We ran r²SCAN+rVV10 on C$_{8}$H$_{8}$BrNO [P$\bar{1}$] and found that its E_above_hull is 333 meV/atom, its cohesion energy is 4.77 eV per atom and its D$_{calc}$ is 1.80 g/cm3.

We ran r²SCAN+U on Y$_{2}$NiRhO$_{6}$ [P2$_{1}$/c] (T = 600 K) and found that its 50% thermal conductivity accumulation frequency is 61 1/cm and its 90% thermal conductivity accumulation frequency is 217 1/cm.

When BiGeTe$_{3}$ [C2/m] is calculated with r²SCAN+rVV10, the nearest-neighbour spacing d(Te–Te) is 2.76 angstrom, the NN Ge–Te separation is 2.83 angstrom and the NN Bi–Te separation is 3.00 angstrom.

When ordered Mg$_{0.5}$Cd$_{0.5}$Te [P$\bar{4}$m2] is calculated with DD-r²SCANH with spin-orbit coupling, the difference between the lowest direct and fundamental band gaps (E$_{dir}$ − E$_{g}$) in DD-r2SCANH is 0.00 eV.